Computed values

Within r²SCAN+U+rVV10, RbTl2CrCl6 in P21/c is found to have a magnetisation of 0.12 T.

SrNiHfS3 in No. 11 was studied in r2SCAN meta-GGA, where its magnetisation equals 0.007 T and its spin polarisation at Fermi level equals 8 %.